According to r²SCAN+U+rVV10, NaMn2Cl5 (Cmcm) has an average QTAIM charge of Na of 0.89 e, an average QTAIM charge of Mn of 1.43 e and an average QTAIM charge of Cl of -0.75 e.
According to r2SCAN, Sr2ScPd3As4 (P-4m2, tetragonal) has an average QTAIM charge of Sr of 1.43 e, an average QTAIM charge of Sc of 1.57 e, an average QTAIM charge of Pd of -0.51 e and an average QTAIM charge of As of -0.73 e.
At the r²SCAN+rVV10 level, Cs6PaO6 (R-3) shows an average QTAIM charge of Cs of 0.79 e, an average QTAIM charge of Pa of 2.85 e and an average QTAIM charge of O of -1.27 e.
According to r2SCAN, Li4RhF7 (F-43m) has an average QTAIM charge of Li of 0.91 e, an average QTAIM charge of Rh of 1.71 e and an average QTAIM charge of F of -0.76 e.
At the r2SCAN level, GaTaSe2 (P-6m2, hexagonal) shows an average QTAIM charge of Ga of 0.27 e, an average QTAIM charge of Ta of 1.52 e and an average QTAIM charge of Se of -0.90 e.
According to r²SCAN+rVV10, KHo2CuSe4 (Cmcm) has an average QTAIM charge of K of 0.81 e, an average QTAIM charge of Ho of 1.88 e, an average QTAIM charge of Cu of 0.33 e and an average QTAIM charge of Se of -1.22 e.
According to r2SCAN, Ca2InSn (P4/mmm, tetragonal) has an average QTAIM charge of Ca of 1.30 e, an average QTAIM charge of In of -1.06 e and an average QTAIM charge of Sn of -1.53 e.
According to r²SCAN+rVV10, NiSeCl (Pmmn, orthorhombic) has an average QTAIM charge of Ni of 0.70 e, an average QTAIM charge of Se of -0.22 e and an average QTAIM charge of Cl of -0.48 e.
According to r²SCAN+rVV10, CsPrZnTe3 (Cmcm) has an average QTAIM charge of Cs of 0.79 e, an average QTAIM charge of Pr of 1.78 e, an average QTAIM charge of Zn of 0.53 e and an average QTAIM charge of Te of -1.03 e.
At the r2SCAN level, Ti4RhCu (P4/mmm, tetragonal) shows an average QTAIM charge of Rh of -1.62 e and an average QTAIM charge of Cu of -1.18 e.
According to r2SCAN, Y2Rh2Cu (Immm, orthorhombic) has an average QTAIM charge of Y of 1.63 e, an average QTAIM charge of Rh of -1.44 e and an average QTAIM charge of Cu of -0.38 e.
According to r²SCAN+U+rVV10, AgCrF6 (P-1) has an average QTAIM charge of Ag of 1.34 e, an average QTAIM charge of Cr of 2.34 e and an average QTAIM charge of F of -0.61 e.
According to r²SCAN+rVV10, C4H16As2N2O8 (P21/c, monoclinic) has an average QTAIM charge of C of 0.28 e, an average QTAIM charge of H of 0.34 e, an average QTAIM charge of As of 2.80 e, an average QTAIM charge of O of -1.24 e and an average QTAIM charge of N of -1.14 e.
According to r2SCAN, ErRuGa3 (Pm-3m, cubic) has an average QTAIM charge of Er of 1.52 e, an average QTAIM charge of Ru of -1.01 e and an average QTAIM charge of Ga of -0.17 e.
According to r2SCAN, VFeSi (Pnma) has an average QTAIM charge of V of 0.98 e, an average QTAIM charge of Fe of -0.17 e and an average QTAIM charge of Si of -0.80 e.
At the r²SCAN+rVV10 level, C2H5N9O (P21/c, monoclinic) shows an average QTAIM charge of C of 1.65 e, an average QTAIM charge of H of 0.60 e, an average QTAIM charge of O of -1.26 e and an average QTAIM charge of N of -0.56 e.